Computed values

cubic PdRhHfMg (space group F-43m) by r2SCAN meta-GGA → cell volume V (16 atoms) 262.7 Å³
monoclinic Nb2RuO5 (space group P21/m) by r2SCAN meta-GGA → cell volume V (Z = 4) 449.0 Å³, volume per atom 14.03 Å³
A15 SnNb3 by r2SCAN meta-GGA → volume of the conventional unit cell (Z = 2) 149.1 Å³, volume per atom 18.64 Å³
rhombohedral HfIn2ZnO6 (space group R3) by r²SCAN+D3(BJ) → unit cell volume (hexagonal axes) 361.9 Å³, number of formula units Z 3, volume per atom 12.06 Å³
orthorhombic ordered BiOI0.5Br0.5 (space group Pmn21) by r2SCAN meta-GGA → unit cell volume 293.8 Å³, number of atoms in the cell 12
tetragonal CuSO4 (space group P-42c) by r²SCAN+U → volume of the unit cell (Z = 2) 154.4 Å³, volume per atom 12.87 Å³
monoclinic Fe11O16 (space group Pm) by r²SCAN+U → volume of the conventional unit cell 299.4 Å³, number of formula units Z 1, volume per atom 11.09 Å³
RhPtAgAl (space group F-43m) by r2SCAN meta-GGA → volume of the conventional unit cell (Z = 4) 241.4 Å³